DFT results

Sr8PdGe2 in C2/m / r²SCAN / ρλ along the worst axis: 84.3 ×10⁻¹⁶ Ω m²
In₄PtY₅ in P4/mmm / r²SCAN / ρλ along the worst axis: 27.1 ×10⁻¹⁶ Ω m² / spin polarization P of the electric current: -1 %
ordered Hf₀.₅Ti₀.₅In in P4/mmm / r²SCAN / ρλ along the worst axis: 20.5 ×10⁻¹⁶ Ω m²
Ga₂InAu in P2₁/m / r²SCAN / ρλ along the worst axis: 15.3 ×10⁻¹⁶ Ω m²
V4GaAl in P4/mmm / r²SCAN / ρλ along the worst axis: 78.3 ×10⁻¹⁶ Ω m²
Rh₄Ni₄Co in I4/mmm / r²SCAN / ρλ along the worst axis: 8.16 ×10⁻¹⁶ Ω m² / spin polarization P of the electric current: 39 %
AlCu₅La₆ in Cmmm / r²SCAN / ρλ along the worst axis: 17.2 ×10⁻¹⁶ Ω m²
ScYS₂ in R3̄m / r²SCAN / ρλ along the worst axis: 10.5 ×10⁻¹⁶ Ω m²